DFT results

SeOF₂ [Pca2₁] | r2SCAN+rVV10 | volume of the conventional unit cell (16 atoms): 245.8 Å³